formula & space group & functional & remark & result \\
\hline
Al$_5$CoRh$_4$ & P4/mmm & r2SCAN & - & unit cell volume 128.6 Å³; number of atoms in the cell 10 \\
CsLi$_2$RbTe$_2$ & P4mm & AM05 & - & cell volume V 204.0 Å³; number of atoms in the cell 6; volume per atom 34.00 Å³ \\
ErPt$_2$Si & R-3m & PBE & - & unit cell volume (hexagonal axes) 628.2 Å³; number of atoms in the cell 36 \\
RuCo2GeSi2 & P4mm & r2SCAN & doubtful & conventional cell volume 70.24 Å³; number of formula units Z 1 \\
AgCl$_2$Na & P-3m1 & PET-OMat-S (machine-learned potential) & - & conventional cell volume 270.5 Å³; number of formula units Z 3 \\
FNbO$_3$Rb$_2$ & I4mm & LDA & - & cell volume V 219.2 Å³; number of atoms in the cell 14 \\
Pt4NbV3 & I4/mmm & r2SCAN & - & unit cell volume (16 atoms) 233.2 Å³ \\
FeB-type hafnium monosilicide & - & AM05 & - & cell volume V 133.1 Å³; number of atoms in the cell 8 \\
Ba$_3$CrS$_5$ & P6$_3$/mcm & r2SCAN & - & unit cell volume (18 atoms) 448.6 Å³ \\
AgSi$_2$Ti & P4/nmm & PBEsol & - & cell volume (Z = 2) 119.3 Å³ \\
SrAuGa6 & P4/mmm & PBEsol & - & volume of the conventional unit cell 158.6 Å³; number of formula units Z 1 \\
BiLi$_3$Mg$_2$O$_6$ & C2/m & MACE-MPA-0 (machine-learned potential) & - & unit cell volume (Z = 2) 252.1 Å³; volume per atom 10.51 Å³ \\
CuSi & Immm & r2SCAN & - & unit cell volume 110.6 Å³; number of atoms in the cell 8 \\
C$_4$Nb$_2$TaV & P3m1 & PET-OMat-S (machine-learned potential) & - & cell volume V (Z = 1) 99.96 Å³ \\
Zr7Mn2 & C2/m & PBEsol & - & volume of the unit cell 348.1 Å³; number of atoms in the cell 18 \\
AgGa$_2$LiS$_4$ & I-4 & r2SCAN & - & volume of the conventional unit cell (Z = 2) 332.3 Å³ \\
LiCa2Y3S6 & C2/m & PBEsol & - & cell volume 496.4 Å³; number of atoms in the cell 24; volume per atom 20.68 Å³ \\
paratellurite (tellurium(IV) oxide) & - & revPBE & - & volume of the conventional unit cell (12 atoms) 208.0 Å³; volume per atom 17.33 Å³ \\
BaAlGaO3Cl2 & P-62c & PBEsol & - & unit cell volume 263.1 Å³; number of formula units Z 2; volume per atom 16.44 Å³ \\
MgSn$_5$ & P-62m & PBEsol & - & volume of the conventional unit cell 152.0 Å³; number of atoms in the cell 6 \\
KPbRb$_3$SnZn$_2$ & Pm & PBEsol & - & cell volume (Z = 1) 301.3 Å³ \\
Ag$_5$FH$_4$ & R-3m & PBEsol & - & conventional cell volume (hexagonal axes, Z = 3) 322.5 Å³ \\
Al$_5$As$_2$In$_2$P$_5$ & R3m & r2SCAN & - & conventional cell volume (hexagonal axes) 948.8 Å³; number of atoms in the cell 42; volume per atom 22.59 Å³ \\
La3Rh3Ga8 & C2/m & r2SCAN & - & volume of the unit cell (Z = 2) 538.4 Å³ \\